{"formula": "TbBS3", "sg": "Pna21", "xc": "r2SCAN", "highest electromechanical coupling k² in the thickness-shear mode [%]": 2.0, "maximum e31,f [C/m²]": 0.25, "highest piezoelectric harvester figure of merit [GPa]": 0.57}
{"formula": "ScIn2CrO6", "sg": "R3", "xc": "r2SCAN+U and HSE06", "highest electromechanical coupling k² in the thickness-shear mode [%]": 2.0, "maximum e31,f [C/m²]": 0.51, "highest piezoelectric harvester figure of merit [GPa]": 1.8}